Calculated properties

SrLa$_4$Se$_5$ (space group No. 139) was studied in r2SCAN+rVV10, where its elastic tensor component C$_{11}$ equals 116 GPa, its elastic tensor component C$_{12}$ equals 75.3 GPa, its elastic tensor component C$_{13}$ equals 19.4 GPa, its elastic tensor component C$_{33}$ equals 163 GPa, its elastic tensor component C$_{44}$ equals 18.7 GPa and its elastic tensor component C$_{66}$ equals 78.9 GPa.

Within r²SCAN, LaAuGa$_2$Al$_4$ (space group No. 123) is found to have an elastic tensor component C$_{11}$ of 147 GPa, an elastic tensor component C$_{12}$ of 54.3 GPa, an elastic tensor component C$_{13}$ of 65.1 GPa, an elastic tensor component C$_{33}$ of 157 GPa, an elastic tensor component C$_{44}$ of 67.0 GPa and an elastic tensor component C$_{66}$ of 48.5 GPa.

Within r2SCAN+U, Mo$_2$O$_4$(PO$_4$) (space group No. 19) is found to have an elastic tensor component C$_{11}$ of 118 GPa, an elastic tensor component C$_{12}$ of 17.8 GPa, an elastic tensor component C$_{22}$ of 143 GPa, an elastic tensor component C$_{23}$ of 43.8 GPa and an elastic tensor component C$_{33}$ of 193 GPa.

Within r2SCAN+rVV10, BaAg$_2$GeTe$_3$Se (space group No. 1) is found to have an elastic tensor component C$_{45}$ of 2.2 GPa, an elastic tensor component C$_{46}$ of 3.6 GPa and an elastic tensor component C$_{56}$ of -3.4 GPa.

Within r2SCAN+U, CaFeF6 (space group P-1) is found to have an elastic tensor component C$_{44}$ of 39.7 GPa, an elastic tensor component C$_{55}$ of 25.5 GPa, an elastic tensor component C$_{66}$ of 20.1 GPa, an elastic tensor component C$_{14}$ of -15.4 GPa, an elastic tensor component C$_{15}$ of -17.1 GPa and an elastic tensor component C$_{16}$ of 7.8 GPa.

Y$_4$NiRh (space group No. 15) was studied in r²SCAN (remark: elastically unstable), where its elastic tensor component C$_{44}$ equals 8.1 GPa, its elastic tensor component C$_{55}$ equals 19.3 GPa, its elastic tensor component C$_{66}$ equals -1.6 GPa, its elastic tensor component C$_{15}$ equals 3.1 GPa, its elastic tensor component C$_{25}$ equals 8.6 GPa and its elastic tensor component C$_{35}$ equals 0.2 GPa.

Within r2SCAN+U, double perovskite Ca2MnWO6 is found to have an elastic tensor component C$_{46}$ of -0.4 GPa.

Na$_4$Ga$_3$Ge$_3$O$_{12}$(BH$_4$) (space group No. 218) was studied in r²SCAN, where its elastic tensor component C$_{11}$ equals 72.7 GPa, its elastic tensor component C$_{12}$ equals 43.7 GPa and its elastic tensor component C$_{44}$ equals 27.4 GPa.

Within r²SCAN, ScRu$_6$Al$_5$ (space group No. 71) is found to have an elastic tensor component C$_{44}$ of 115 GPa, an elastic tensor component C$_{55}$ of 81.4 GPa and an elastic tensor component C$_{66}$ of 110 GPa.

C$_2$H$_8$AgClN$_2$O$_4$ (space group No. 14) was studied in r2SCAN+rVV10, where its elastic tensor component C$_{11}$ equals 36.8 GPa, its elastic tensor component C$_{12}$ equals 13.4 GPa, its elastic tensor component C$_{13}$ equals 15.5 GPa, its elastic tensor component C$_{22}$ equals 33.6 GPa, its elastic tensor component C$_{23}$ equals 16.5 GPa and its elastic tensor component C$_{33}$ equals 46.9 GPa.

Ti$_3$W$_2$MoB$_4$ (space group No. 38) was studied in r²SCAN, where its elastic tensor component C$_{44}$ equals 224 GPa, its elastic tensor component C$_{55}$ equals 215 GPa and its elastic tensor component C$_{66}$ equals 224 GPa.

Within r²SCAN, Hf$_4$FeCo (space group No. 97) is found to have an elastic tensor component C$_{11}$ of 178 GPa, an elastic tensor component C$_{12}$ of 141 GPa, an elastic tensor component C$_{13}$ of 74.8 GPa, an elastic tensor component C$_{33}$ of 224 GPa, an elastic tensor component C$_{44}$ of 36.1 GPa and an elastic tensor component C$_{66}$ of 52.8 GPa.

MgPtAu (space group No. 8) was studied in r²SCAN, where its elastic tensor component C$_{44}$ equals 77.4 GPa, its elastic tensor component C$_{55}$ equals 52.4 GPa, its elastic tensor component C$_{66}$ equals 67.6 GPa, its elastic tensor component C$_{15}$ equals 18.7 GPa, its elastic tensor component C$_{25}$ equals 5.1 GPa and its elastic tensor component C$_{35}$ equals -18.5 GPa.

Within r²SCAN, SnNb5Se8 (space group C2/m) is found to have an elastic tensor component C$_{44}$ of 21.1 GPa, an elastic tensor component C$_{55}$ of 45.9 GPa, an elastic tensor component C$_{66}$ of 25.2 GPa, an elastic tensor component C$_{15}$ of 2.9 GPa, an elastic tensor component C$_{25}$ of 1.9 GPa and an elastic tensor component C$_{35}$ of 12.7 GPa.

Within r²SCAN, ordered SrIn$_{0.5}$Ga$_{1.5}$ (space group No. 8) is found to have an elastic tensor component C$_{11}$ of 91.5 GPa, an elastic tensor component C$_{12}$ of 29.3 GPa, an elastic tensor component C$_{13}$ of 16.3 GPa, an elastic tensor component C$_{22}$ of 82.6 GPa, an elastic tensor component C$_{23}$ of 24.1 GPa and an elastic tensor component C$_{33}$ of 90.2 GPa.

Within r²SCAN, Cu$_3$Bi (space group No. 221) is found to have an elastic tensor component C$_{11}$ of 148 GPa, an elastic tensor component C$_{12}$ of 81.0 GPa and an elastic tensor component C$_{44}$ of 22.8 GPa.